Calculated properties

At the r²SCAN level, La<sub>2</sub>Co<sub>2</sub>Ge<sub>2</sub>C in C2/m shows an energy above hull (E<sub>hull</sub>) of 0.0 meV per atom, a cohesive energy of the solid of 5.24 eV per atom, an electronic DOS g(E<sub>F</sub>) of 0.48 per eV per atom, a band-structure Sommerfeld coefficient γ<sub>band</sub> of 7.98 mJ/(mol K²) and a crystallographic density D<sub>x</sub> of 7.12 g cm⁻³.
At the r²SCAN level, V<sub>2</sub>MoRu in P4/mmm shows an energy above hull (E<sub>hull</sub>) of 0.0 meV per atom, a cohesive energy of the solid of 5.63 eV per atom, an electronic DOS g(E<sub>F</sub>) of 0.37 per eV per atom, a band-structure Sommerfeld coefficient γ<sub>band</sub> of 3.52 mJ/(mol K²) and a crystallographic density D<sub>x</sub> of 9.01 g cm⁻³.
According to r²SCAN, Pd4GaAs in Pnma has an energy above hull (E<sub>hull</sub>) of 8 meV per atom, a cohesive energy of the solid of 4.21 eV per atom, an electronic DOS g(E<sub>F</sub>) of 0.22 per eV per atom, a band-structure Sommerfeld coefficient γ<sub>band</sub> of 3.06 mJ/(mol K²) and a crystallographic density D<sub>x</sub> of 10.39 g cm⁻³.
According to r²SCAN, TiCo<sub>10</sub>B<sub>3</sub> in Fm-3m has an energy above hull (E<sub>hull</sub>) of 91 meV per atom, a cohesive energy of the solid of 5.23 eV per atom, an electronic DOS g(E<sub>F</sub>) of 0.75 per eV per atom, a band-structure Sommerfeld coefficient γ<sub>band</sub> of 24.8 mJ/(mol K²) and a crystallographic density D<sub>x</sub> of 7.99 g cm⁻³.
According to r²SCAN, YNiRh2B in P4/mmm has an energy above hull (E<sub>hull</sub>) of 0.0 meV per atom, a cohesive energy of the solid of 5.91 eV per atom, an electronic DOS g(E<sub>F</sub>) of 0.05 per eV per atom, a band-structure Sommerfeld coefficient γ<sub>band</sub> of 0.60 mJ/(mol K²) and a crystallographic density D<sub>x</sub> of 8.71 g cm⁻³.
According to r²SCAN, SrCuIrO<sub>5</sub> in C2/c has an energy above hull (E<sub>hull</sub>) of 62 meV per atom, a cohesive energy of the solid of 4.76 eV per atom, an electronic DOS g(E<sub>F</sub>) of 0.17 per eV per atom, a band-structure Sommerfeld coefficient γ<sub>band</sub> of 3.20 mJ/(mol K²), a crystallographic density D<sub>x</sub> of 6.94 g cm⁻³ and a formation enthalpy with spin-orbit coupling of -1.391 eV per atom.
At the r2SCAN+rVV10 level, Zr<sub>3</sub>BiTe in P2<sub>1</sub>/m shows an energy above hull (E<sub>hull</sub>) of 20 meV per atom, a cohesive energy of the solid of 5.28 eV per atom, an electronic DOS g(E<sub>F</sub>) of 0.57 per eV per atom, a band-structure Sommerfeld coefficient γ<sub>band</sub> of 6.70 mJ/(mol K²), a crystallographic density D<sub>x</sub> of 8.25 g cm⁻³ and a formation enthalpy with spin-orbit coupling of -0.660 eV per atom.
According to r²SCAN, Sc<sub>6</sub>Co<sub>5</sub>Al in Immm has an energy above hull (E<sub>hull</sub>) of 26 meV per atom, a cohesive energy of the solid of 4.60 eV per atom, an electronic DOS g(E<sub>F</sub>) of 0.56 per eV per atom, a band-structure Sommerfeld coefficient γ<sub>band</sub> of 15.7 mJ/(mol K²) and a crystallographic density D<sub>x</sub> of 4.98 g cm⁻³.
According to r²SCAN, Y<sub>2</sub>Co<sub>15</sub>Al<sub>2</sub> in R-3m has an energy above hull (E<sub>hull</sub>) of 44 meV per atom, a cohesive energy of the solid of 4.68 eV per atom, an electronic DOS g(E<sub>F</sub>) of 0.67 per eV per atom, a band-structure Sommerfeld coefficient γ<sub>band</sub> of 30.0 mJ/(mol K²) and a crystallographic density D<sub>x</sub> of 7.58 g cm⁻³.
According to r²SCAN, MoNi<sub>9</sub>Zn<sub>2</sub> in P4/mmm has an energy above hull (E<sub>hull</sub>) of 5 meV per atom, a cohesive energy of the solid of 4.31 eV per atom, an electronic DOS g(E<sub>F</sub>) of 0.50 per eV per atom, a band-structure Sommerfeld coefficient γ<sub>band</sub> of 14.0 mJ/(mol K²) and a crystallographic density D<sub>x</sub> of 9.35 g cm⁻³.
At the r²SCAN level, NiAu<sub>4</sub>Zn<sub>5</sub> in P4/mmm shows an energy above hull (E<sub>hull</sub>) of 21 meV per atom, a cohesive energy of the solid of 2.79 eV per atom, an electronic DOS g(E<sub>F</sub>) of 0.29 per eV per atom, a band-structure Sommerfeld coefficient γ<sub>band</sub> of 6.8 mJ/(mol K²), a crystallographic density D<sub>x</sub> of 13.16 g cm⁻³ and a formation enthalpy with spin-orbit coupling of -0.222 eV per atom.
At the r²SCAN level, Y<sub>2</sub>Pd<sub>4</sub>InSn<sub>3</sub> in P-4m2 shows an energy above hull (E<sub>hull</sub>) of 69 meV per atom, a cohesive energy of the solid of 4.43 eV per atom, an electronic DOS g(E<sub>F</sub>) of 0.48 per eV per atom, a band-structure Sommerfeld coefficient γ<sub>band</sub> of 11.3 mJ/(mol K²), a crystallographic density D<sub>x</sub> of 8.30 g cm⁻³ and a formation enthalpy with spin-orbit coupling of -0.746 eV per atom.